First-principles data

With SevenNet-l3i5+D3(BJ) (machine-learned potential), we obtain for tetragonal BaTiO3 (P4mm) a volume of the conventional unit cell (5 atoms) of 65.33 Å³.
With HSE06, we obtain for Li2Be(NH2)4 (C2, #5) a volume of the conventional unit cell (Z = 2) of 236.1 Å³.
Calculations on cubic Laves phase GdRh2 with PBE yield a volume of the conventional unit cell (24 atoms) of 434.6 Å³.
With MACE-MPA-0 (machine-learned potential), we obtain for Na2CdSe2O6 (R-3m, #166) a volume of the conventional unit cell (hexagonal axes, 33 atoms) of 511.7 Å³ and a volume per atom of 15.51 Å³.